First-principles data

compound; space group; case; method; remark; result
bismuth tin sulfide Bi2Sn5S8; No. 164; electrons in the conduction band; HSE06+SOC; -; "thermoelectric power at 900 K and a carrier density of 1e+18 cm⁻³ 66 uV/K; thermoelectric power at 900 K and a carrier density of 1e+19 cm⁻³ 60 uV/K; thermoelectric power at 900 K and a carrier density of 1e+20 cm⁻³ -14 uV/K; thermoelectric power at 900 K and a carrier density of 1e+21 cm⁻³ -62 uV/K"
alpha-CuAlCl4; -; positive charge carriers (holes); HSE06+SOC; The holes are so heavy that they may hop rather than move in bands, which the calculation assumes; "thermoelectric power at 900 K and a carrier density of 1e+18 cm⁻³ 844 uV/K; thermoelectric power at 900 K and a carrier density of 1e+19 cm⁻³ 646 uV/K; thermoelectric power at 900 K and a carrier density of 1e+20 cm⁻³ 448 uV/K; thermoelectric power at 900 K and a carrier density of 1e+21 cm⁻³ 253 uV/K"
potassium beryllium phosphide K4BeP2; No. 166; electrons in the conduction band; HSE06+SOC; -; "thermoelectric power at 900 K and a carrier density of 1e+18 cm⁻³ -490 uV/K; thermoelectric power at 900 K and a carrier density of 1e+19 cm⁻³ -295 uV/K; thermoelectric power at 900 K and a carrier density of 1e+20 cm⁻³ -123 uV/K"
palladium zinc selenide Pd5ZnSe; No. 123; positive charge carriers (holes); HSE06+SOC; -; "thermoelectric power at 900 K and a carrier density of 1e+18 cm⁻³ 34 uV/K; thermoelectric power at 900 K and a carrier density of 1e+19 cm⁻³ 34 uV/K; thermoelectric power at 900 K and a carrier density of 1e+20 cm⁻³ 35 uV/K; thermoelectric power at 900 K and a carrier density of 1e+21 cm⁻³ 35 uV/K"
Y6SeO12; R-3; electrons; r2SCAN+SOC; -; "thermoelectric power at 900 K and a carrier density of 1e+18 cm⁻³ -656 uV/K; thermoelectric power at 900 K and a carrier density of 1e+19 cm⁻³ -459 uV/K; thermoelectric power at 900 K and a carrier density of 1e+20 cm⁻³ -265 uV/K; thermoelectric power at 900 K and a carrier density of 1e+21 cm⁻³ -100 uV/K"
BaInGeF; No. 129; electrons in the conduction band; r2SCAN+SOC; The undoped crystal's own electrons and holes change the coefficient by 10 μV/K or more up to 10²⁰ per cm³ at 300 K, up to 10²⁰ at 600 K and up to 10²¹ at 900 K, and the second set's often at heavier doping and lower temperature too. Those values, of which some even have their sign reversed, hang on the overlap, and on giving electrons and holes the same relaxation time. r2SCAN can close a real gap. HSE06 gives these bands no gap; "thermoelectric power at 900 K and a carrier density of 1e+18 cm⁻³ 14 uV/K; thermoelectric power at 900 K and a carrier density of 1e+19 cm⁻³ 14 uV/K; thermoelectric power at 900 K and a carrier density of 1e+20 cm⁻³ 12 uV/K"
Ag2HgSiTe4; I-42m; holes; r2SCAN+SOC; The undoped crystal's own electrons and holes change the coefficient by 10 μV/K or more up to 10¹⁸ per cm³ at 300 K, up to 10¹⁹ at 600 K and up to 10²⁰ at 900 K, and the second set's often at heavier doping and lower temperature too. Those values, of which some even have their sign reversed, hang on the gap, and on giving electrons and holes the same relaxation time. r2SCAN usually makes a gap too narrow. HSE06 gives these bands a gap of 0.48 eV; "thermoelectric power at 900 K and a carrier density of 1e+18 cm⁻³ -113 uV/K; thermoelectric power at 900 K and a carrier density of 1e+19 cm⁻³ -38 uV/K; thermoelectric power at 900 K and a carrier density of 1e+20 cm⁻³ 219 uV/K; thermoelectric power at 900 K and a carrier density of 1e+21 cm⁻³ 118 uV/K"
CaGa2As2O7; No. 155; positive charge carriers (holes); HSE06+SOC; -; "thermoelectric power at 900 K and a carrier density of 1e+18 cm⁻³ 839 uV/K; thermoelectric power at 900 K and a carrier density of 1e+19 cm⁻³ 641 uV/K; thermoelectric power at 900 K and a carrier density of 1e+20 cm⁻³ 442 uV/K; thermoelectric power at 900 K and a carrier density of 1e+21 cm⁻³ 243 uV/K"
CsB9H14; No. 2; positive charge carriers (holes); r2SCAN+SOC; The holes are so heavy that they may hop rather than move in bands, which the calculation assumes; "thermoelectric power at 900 K and a carrier density of 1e+18 cm⁻³ 779 uV/K; thermoelectric power at 900 K and a carrier density of 1e+19 cm⁻³ 581 uV/K; thermoelectric power at 900 K and a carrier density of 1e+20 cm⁻³ 382 uV/K; thermoelectric power at 900 K and a carrier density of 1e+21 cm⁻³ 175 uV/K"
PNF2; No. 36; electrons in the conduction band; r2SCAN+SOC; -; "thermoelectric power at 900 K and a carrier density of 1e+18 cm⁻³ -646 uV/K; thermoelectric power at 900 K and a carrier density of 1e+19 cm⁻³ -450 uV/K; thermoelectric power at 900 K and a carrier density of 1e+20 cm⁻³ -272 uV/K; thermoelectric power at 900 K and a carrier density of 1e+21 cm⁻³ -156 uV/K"
Ba2TaO3N; No. 63; electrons in the conduction band; HSE06+SOC; -; "thermoelectric power at 900 K and a carrier density of 1e+18 cm⁻³ -574 uV/K; thermoelectric power at 900 K and a carrier density of 1e+19 cm⁻³ -376 uV/K; thermoelectric power at 900 K and a carrier density of 1e+20 cm⁻³ -179 uV/K"
calcium gallium sulfide CaGa2S4; No. 66; electrons in the conduction band; r2SCAN+SOC; -; "thermoelectric power at 900 K and a carrier density of 1e+18 cm⁻³ -662 uV/K; thermoelectric power at 900 K and a carrier density of 1e+19 cm⁻³ -464 uV/K; thermoelectric power at 900 K and a carrier density of 1e+20 cm⁻³ -271 uV/K; thermoelectric power at 900 K and a carrier density of 1e+21 cm⁻³ -102 uV/K"
magnesium niobium oxide MgNb2O6; No. 12; electrons in the conduction band; HSE06+SOC; -; "thermoelectric power at 900 K and a carrier density of 1e+18 cm⁻³ -846 uV/K; thermoelectric power at 900 K and a carrier density of 1e+19 cm⁻³ -648 uV/K; thermoelectric power at 900 K and a carrier density of 1e+20 cm⁻³ -449 uV/K; thermoelectric power at 900 K and a carrier density of 1e+21 cm⁻³ -251 uV/K"
CaZrTeO6; No. 163; positive charge carriers (holes); r2SCAN+SOC; The holes are so heavy that they may hop rather than move in bands, which the calculation assumes; "thermoelectric power at 900 K and a carrier density of 1e+18 cm⁻³ 883 uV/K; thermoelectric power at 900 K and a carrier density of 1e+19 cm⁻³ 685 uV/K; thermoelectric power at 900 K and a carrier density of 1e+20 cm⁻³ 486 uV/K; thermoelectric power at 900 K and a carrier density of 1e+21 cm⁻³ 287 uV/K"
copper indium gallium telluride Cu2InGaTe4; No. 121; positive charge carriers (holes); HSE06+SOC; -; "thermoelectric power at 900 K and a carrier density of 1e+18 cm⁻³ 96 uV/K; thermoelectric power at 900 K and a carrier density of 1e+19 cm⁻³ 377 uV/K; thermoelectric power at 900 K and a carrier density of 1e+20 cm⁻³ 208 uV/K; thermoelectric power at 900 K and a carrier density of 1e+21 cm⁻³ 84 uV/K"
ordered Sr0.25Ca0.75Te; No. 65; electrons in the conduction band; HSE06+SOC; -; "thermoelectric power at 900 K and a carrier density of 1e+18 cm⁻³ -622 uV/K; thermoelectric power at 900 K and a carrier density of 1e+19 cm⁻³ -424 uV/K; thermoelectric power at 900 K and a carrier density of 1e+20 cm⁻³ -232 uV/K; thermoelectric power at 900 K and a carrier density of 1e+21 cm⁻³ -81 uV/K"
thallium beryllium fluoride Tl2BeF4; No. 62; positive charge carriers (holes); HSE06+SOC; The holes are so heavy that they may hop rather than move in bands, which the calculation assumes; "thermoelectric power at 900 K and a carrier density of 1e+18 cm⁻³ 838 uV/K; thermoelectric power at 900 K and a carrier density of 1e+19 cm⁻³ 640 uV/K; thermoelectric power at 900 K and a carrier density of 1e+20 cm⁻³ 442 uV/K; thermoelectric power at 900 K and a carrier density of 1e+21 cm⁻³ 243 uV/K"
lanthanum magnesium palladium oxide La2MgPdO6; No. 14; positive charge carriers (holes); r2SCAN+SOC; -; "thermoelectric power at 900 K and a carrier density of 1e+18 cm⁻³ 822 uV/K; thermoelectric power at 900 K and a carrier density of 1e+19 cm⁻³ 623 uV/K; thermoelectric power at 900 K and a carrier density of 1e+20 cm⁻³ 425 uV/K; thermoelectric power at 900 K and a carrier density of 1e+21 cm⁻³ 229 uV/K"
ilmenite-type MgGeO3; R-3; holes; HSE06+SOC; -; "thermoelectric power at 900 K and a carrier density of 1e+18 cm⁻³ 895 uV/K; thermoelectric power at 900 K and a carrier density of 1e+19 cm⁻³ 696 uV/K; thermoelectric power at 900 K and a carrier density of 1e+20 cm⁻³ 498 uV/K; thermoelectric power at 900 K and a carrier density of 1e+21 cm⁻³ 302 uV/K"
LaPtSbO6; No. 149; electrons in the conduction band; HSE06+SOC; -; "thermoelectric power at 900 K and a carrier density of 1e+18 cm⁻³ -807 uV/K; thermoelectric power at 900 K and a carrier density of 1e+19 cm⁻³ -609 uV/K; thermoelectric power at 900 K and a carrier density of 1e+20 cm⁻³ -411 uV/K; thermoelectric power at 900 K and a carrier density of 1e+21 cm⁻³ -216 uV/K"
calcium copper zinc phosphide Ca2CuZn2P3; No. 194; positive charge carriers (holes); r2SCAN+SOC; The undoped crystal's own electrons and holes change the coefficient by 10 μV/K or more up to 10¹⁹ per cm³ at 600 K and up to 10¹⁹ at 900 K, and the second set's often at heavier doping and lower temperature too. Those values hang on the gap, and on giving electrons and holes the same relaxation time. r2SCAN usually makes a gap too narrow. HSE06 gives these bands a gap of 0.88 eV; "thermoelectric power at 900 K and a carrier density of 1e+18 cm⁻³ 43 uV/K; thermoelectric power at 900 K and a carrier density of 1e+19 cm⁻³ 155 uV/K; thermoelectric power at 900 K and a carrier density of 1e+20 cm⁻³ 195 uV/K"
Ba(H2PO2)2; Ccce; electrons; HSE06+SOC; -; "thermoelectric power at 900 K and a carrier density of 1e+18 cm⁻³ -623 uV/K; thermoelectric power at 900 K and a carrier density of 1e+19 cm⁻³ -426 uV/K; thermoelectric power at 900 K and a carrier density of 1e+20 cm⁻³ -238 uV/K; thermoelectric power at 900 K and a carrier density of 1e+21 cm⁻³ -107 uV/K"
lanthanum yttrium oxide LaYO3; No. 73; electrons in the conduction band; HSE06+SOC; -; "thermoelectric power at 900 K and a carrier density of 1e+18 cm⁻³ -577 uV/K; thermoelectric power at 900 K and a carrier density of 1e+19 cm⁻³ -380 uV/K; thermoelectric power at 900 K and a carrier density of 1e+20 cm⁻³ -196 uV/K; thermoelectric power at 900 K and a carrier density of 1e+21 cm⁻³ -70 uV/K"
DyOF; R-3m; electrons; r2SCAN+SOC; -; "thermoelectric power at 900 K and a carrier density of 1e+18 cm⁻³ -754 uV/K; thermoelectric power at 900 K and a carrier density of 1e+19 cm⁻³ -556 uV/K; thermoelectric power at 900 K and a carrier density of 1e+20 cm⁻³ -358 uV/K; thermoelectric power at 900 K and a carrier density of 1e+21 cm⁻³ -161 uV/K"